Simulation summary

With HSE06, we obtain for Mg2SiGeSb4 (space group I-4, tetragonal) a theoretical minimum vertical band gap of 1.268 eV.
With r2SCAN, we obtain for K2Zn2Si8O19 (space group C2, monoclinic) a magnitude of e²qQ/h at the Zn site of 15.8 MHz and a highest Zn NQR frequency of 4.45 MHz.
With r²SCAN+U+rVV10, we obtain for Ag2VCl6 (space group P21/c, monoclinic) an E_hull of 22 meV per atom and a calculated density of 4.13 g cm⁻³.
Calculations on CuInTeS (space group Cc, monoclinic) with r²SCAN+rVV10 and r²SCAN yield a second-order elastic constant C44 of 34.8 GPa, a second-order elastic constant C55 of 35.8 GPa, a second-order elastic constant C66 of 15.0 GPa, a second-order elastic constant C15 of 1.0 GPa, a second-order elastic constant C25 of -0.6 GPa and a second-order elastic constant C35 of -0.5 GPa.
With LDA, we obtain for GaAl6P4As3 (space group R3m, rhombohedral) a CBM effective mass of 0.32 m0.
With PBEsol, we obtain for Fe3PtNi2 (space group Cmmm, orthorhombic) a magnetic moment per atom of 1.60 μ_B/atom.
Calculations on BiTlSe3 (space group R3m) with r²SCAN+D3(BJ) yield a lowest optical-branch frequency at the BZ center (negative for an imaginary mode) of 28.14 cm⁻¹.
With r²SCAN+U, we obtain for MgMn3TiO8 (space group P1, triclinic) a hole effective mass m_h* at 2° to the [011] axis of 1.3 m0 and a hole eff. mass (19° from bc-plane normal) of 18 m0.
Calculations on C10H12Nd2O14 (space group P-1, triclinic) with r²SCAN+rVV10 and r²SCAN yield a hole Fröhlich coupling constant of 7.83 and a mean energy of the longitudinal polar phonons of 51 meV.
With r²SCAN + spin-orbit coupling, we obtain for electron carriers in AgCd2GaTe4 (space group I-42m, tetragonal) a Seebeck coefficient (1e+18 cm⁻³ doping, 300 K) of -189 μV/K and a Seebeck coefficient (1e+19 cm⁻³ doping, 300 K) of -62 μV/K.
Calculations on BaSn2P2 (space group R-3m, rhombohedral) (temperature: 300, mass of: P, mass: 75.0) with Boltzmann equation in r²SCAN+rVV10, with P's mass set to 75 yield an average frequency-normalised phonon broadening at room temperature from Boltzmann transport in r2SCAN with a modified mass for one element of 1.35 %, a coherence fraction κ_C/(κ_P + κ_C) at room temperature from r2SCAN BTE calculations with one element's mass modified of 3.16 %, a relative weight of four-phonon processes in the scattering of heat-conducting phonons at room temperature after changing the mass of one atomic species (r2SCAN Boltzmann transport) of 6.0 % and a Λ_50 at room temperature (phonon BTE, r2SCAN, mass of one element changed) of 21.3 nm.
With r2SCAN, we obtain for Cr4Mn (space group C2/m, monoclinic) a shortest Cr–Cr bond length of 2.57 Å and a shortest Mn–Mn bond length of 2.60 Å.
Calculations on a chemically disordered alloy of Mn0.5Pb0.5S (space group Fm-3m, cubic) with HSE06 (remark: The cell didn't keep the structure that is given, since its atoms lie 0.36 Å (rms) from their sites, so its values are those of a distorted form) yield a theoretical E_g of 1.70 eV.
With r2SCAN, we obtain for PrCu3Ru4O12 (space group Im-3, cubic) a compression modulus of 236 GPa.
With r²SCAN+U, we obtain for Mn3Cr(PO4)4 (space group P1, triclinic) a volume per atom of 11.2 Å³/atom.
With r2SCAN, we obtain for Sr3Au9In2 (space group Immm) (remark: metallic, and in good metals electrons carry most of the heat) a K/μ of 5.13, a longitudinal speed of sound of 2.90 km s⁻¹, a shear-wave speed c_s of 1.14 km s⁻¹, an average sound speed v_avg of 1.29 km s⁻¹, a Debye temperature θ_D of 136 K and a κ_ph,min of 0.36 W/m-K.